Computed values

r2SCAN gives cubic SrTiO3 (space group Pm-3m) (on the r2SCAN+D4 structure) (remark: of the electrons alone, at long wavelengths) a refractive index of 2.37 and a birefringence of 0.000. Measurements on it find a refractive index of 2.49 (average index, visible). Measurements on SrTiO3 (phase not stated) find a size of the birefringence of 0.0024 (single crystal, fully 18O-substituted, approximate low-temperature maximum, under 1.40 kV/cm along [110], rotating analyzer).

r²SCAN, of the electrons alone, at long wavelengths gives Sc₁₀TaNb₉O₄₀ (space group C2) a refractive index of 2.271 and a birefringence of 0.071.